{"compound": "SrV₂O₅", "space_group": "Pmmn, #59", "method": "Meep, on r²SCAN+U with the gap of HSE06", "wire grid's extinction ratio at 365 nm [dB]": 0.6, "wire grid's transmittance at 365 nm [%]": 95}